Simulation summary

BaCuAgGeS3Se (P1) / DD-r²SCANH / calculated lowest direct band-gap energy E_dir: 1.974 eV
Ti4Fe2Si5 (#72) / r²SCAN / DOS at the Fermi level: 0.46 per eV per atom
cubic perovskite strontium metasilicate, hole carriers / HSE06 with spin–orbit coupling / peak τ-scaled power factor σS²/τ at 300 K: 29 ×10¹⁰ W/(m K² s) / peak τ-scaled power factor σS²/τ at 600 K: 67 ×10¹⁰ W/(m K² s) / peak τ-scaled power factor σS²/τ at 900 K: 94 ×10¹⁰ W/(m K² s)
C16H14Br2S2 (#1) / r²SCAN+rVV10 / mean atomic volume: 11.0 A^3/atom
HfZrTi (#187) / r²SCAN / Fermi-level density of states g(E_F) in the presence of SOC: 0.84 per eV per atom / binding energy per atom relative to free atoms (SOC included): 5.40 eV/atom
non-crystalline 68.2HfO2-9.1Al2O3-18.2ZrO2-4.5Ta2O5 (mol%) / r²SCAN+rVV10 (remark: a learned potential made the glass; this method failed its lab check; its conductivities tend to be low) / Allen-Feldman thermal conductivity at 600 K: 1.01 W m-1 K-1
Rb3K3Zn4Sn3Se13 (R3m) / HSE06 / calculated E_g (direct): 2.44 eV / calculated band gap with SOC: 2.31 eV [lab value: Rb3K3Zn4Sn3Se13 (trigonal): band gap = 2.6 eV (single crystal)]
Re3Pt12Cu (#123) / HSE06 / mean atomic volume: 14.8 A^3/atom
Mn2CoB2 (#127) / r²SCAN / bulk modulus B_0: 221 GPa
MgZnGeO4 (P4122) / r²SCAN / square root of the per-axis mean-square displacement (MSD) of Mg at 298 K: 0.068 Å / square root of the per-axis mean-square displacement (MSD) of Zn at 298 K: 0.070 Å / square root of the per-axis mean-square displacement (MSD) of Ge at 298 K: 0.056 Å / square root of the per-axis mean-square displacement (MSD) of O at 298 K: 0.066 Å
HfZr2N3 (Immm) / r²SCAN / DOS at the Fermi level: 0.31 per eV per atom
SrLaCuTe2Se (#63) / r²SCAN+rVV10 / occupied Te 5s band center relative to the valence band maximum: -10.51 eV / Te 5p orbital occupancy per atom: 4.9 / occupied Te 5p band center relative to the valence band maximum: -2.09 eV / Se 4p orbital occupancy per atom: 4.9 / occupied Se 4p band center relative to the valence band maximum: -2.94 eV